Calculated properties

r2SCAN gives Li2SrO2 [P-3m1] a unit cell volume of 59.81 Å³ and a number of formula units Z of 1.

r²SCAN+U predicts that monoclinic Li2FeO3 [C2] has a volume of the unit cell (Z = 4) of 205.0 Å³.

PET-OMat-S (machine-learned potential) predicts that tetragonal MoMn2Al [P4/mmm] has a unit cell volume (Z = 1) of 51.34 Å³.

PBE gives rhombohedral RuAl [R-3m] a unit cell volume (hexagonal axes, 6 atoms) of 81.26 Å³.

MS2 predicts that tetragonal YRh2B2C [I4/mmm] has a cell volume (12 atoms) of 146.2 Å³.

r2SCAN predicts that orthorhombic YSc6Se8 [Immm] has a unit cell volume (30 atoms) of 661.8 Å³.

PBE+D3(BJ) gives monoclinic RePt3S6Se2 [P2/m] a volume of the conventional unit cell of 218.2 Å³, a number of atoms in the cell of 12 and a volume per atom of 18.18 Å³.

r²SCAN-L gives orthorhombic HfSc2Pt2Ag3 [Amm2] a unit cell volume (16 atoms) of 305.4 Å³.